Computed values

manganese indium tin selenide (MnIn4SnSe8) (R3m)
functional: r²SCAN+rVV10
resistivity × MFP, worst axis: 113 ×10⁻¹⁶ Ω m²
current spin polarisation P: 47 %